Calculated properties

Crystal	Space group	Functional	E_form [eV/atom]
Na2PbNiF6	C2/m	r2SCAN+U	-2.6
Tl₂ThSnS₄	P2/m	r2SCAN+rVV10	-1.1
La₂Cr₂B₃	R3̄m	r2SCAN meta-GGA	-0.2
Ir3PtCu2	P4mm	SevenNet-l3i5 (machine-learned potential)	0.1